Calculated properties

* monoclinic K$_{3}$ErY$_{2}$O$_{6}$ (C2/m): DFT (r2SCAN) electron density-of-states effective mass 1.5 mₑ, effective conduction band density of states (300 K) 4.7e+19 per cm³, CB1–CB2 separation 0.73 eV, hole effective mass m$_{h}$* 2.3 mₑ, m$_{h}$* (DOS) 4.6 mₑ, N$_{v}$ at 300 K 2.5e+20 per cm³
* TlSc8Se3S9 (Cm): DFT (r2SCAN) atomic volume 23.9 Å³/atom
* monoclinic Ag$_{2}$ZnGeTe$_{3}$S (Cm): r2SCAN+rVV10 bulk elastic modulus 51 GPa
* tetragonal YCu$_{2}$ScO$_{2}$Se$_{2}$ (P4mm), hole carriers: HSE06+SOC highest power factor normalised by the relaxation time at 300 K with a Seebeck coefficient of magnitude no less than 100 microvolts per K 26 ×10¹⁰ W/(m K² s)
* monoclinic BiSc$_{3}$Te$_{6}$ (C2/m): r2SCAN+rVV10 density 5.88 g/cm³, E$_{hull}$ (compound itself excluded from the hull) 40 meV atom⁻¹, cohesive energy 4.13 eV/atom
* rhombohedral MgMnRu$_{2}$ (R-3m), -1.5% biaxial strain in the (0001) plane: SevenNet-0 (machine-learned potential) strain energy per atom -2.419 meV atom⁻¹, direction-averaged in-plane stress σ$_{ip}$ (positive for tension) -0.013 GPa
* tetragonal In$_{2}$GaAlP$_{4}$ (P-4m2): DFT (PBEsol) (remark: without LO-TO splitting) highest-frequency Γ mode without LO–TO splitting 422 1/cm
* (010)-oriented monoclinic GaAlS$_{2}$Se surface (Cm), 7.5 Å film: r2SCAN+rVV10 surface energy 0.53 J m-2